Simulation summary

compound	symmetry	theory	remark	ΔH_f [eV/atom]
Co₉SmSi₄	I4/mcm, #140	r2SCAN	-	-0.4
NbAl5	Cm	LDA	doubtful: it includes the strain energy of another functional's geometry	-0.1
AlGaInP₃	P3m1, #156	PET-MAD-S 1.6 (machine-learned potential)	-	-0.5
Sn₂S₃Te	Pmc2₁, #26	PBEsol+D3(BJ)	doubtful: it includes the strain energy of another functional's geometry	-0.4
RhIr₃P₄S₄	R3, #146	SCAN	doubtful: it includes the strain energy of another functional's geometry	-0.9
chalcopyrite BeSnAs2	I-42d	r2SCAN+rVV10	-	-0.3
SnPb₇Se₈	Fm3̄m, #225	HSE06	-	-0.6
C₇H₄N₂F₂	P1̄, #2	r2SCAN+rVV10	-	-0.2